Calculated properties

rhombohedral CaZrSb$_{2}$ in R$\bar{3}$m by BLYP → volume of the conventional unit cell (hexagonal axes, 12 atoms) 359.6 Å³
trigonal CaMgCo$_{2}$Ge$_{2}$ in P$\bar{3}$m1 by r2SCAN meta-GGA → volume of the conventional unit cell 102.9 Å³, number of atoms in the cell 6, volume per atom 17.15 Å³